orthorhombic As₂GaLi₃ (space group Ibam) was studied in r2SCAN, where its convex hull distance ΔE_hull equals 59 meV atom⁻¹, its cohesive energy equals 2.89 eV/atom and its crystallographic density D_x equals 3.70 g/cm3.
Within r2SCAN, BaTiV2O8 (space group C2/m) is found to have a convex hull distance ΔE_hull of 0.0 meV atom⁻¹, a cohesive energy of 6.21 eV/atom and a crystallographic density D_x of 3.74 g/cm3.
Within r2SCAN, orthorhombic AuNa₃O₂ (space group Ibam) is found to have a convex hull distance ΔE_hull of 0.0 meV atom⁻¹, a cohesive energy of 3.26 eV/atom, a crystallographic density D_x of 5.70 g/cm3 and a formation enthalpy with spin-orbit coupling of -1.200 eV/atom.
Cs2KSbBr6 (space group P21/c) was studied in r²SCAN+rVV10, where its convex hull distance ΔE_hull equals 26 meV atom⁻¹, its cohesive energy equals 2.94 eV/atom, its crystallographic density D_x equals 3.87 g/cm3 and its formation enthalpy with spin-orbit coupling equals -1.514 eV/atom.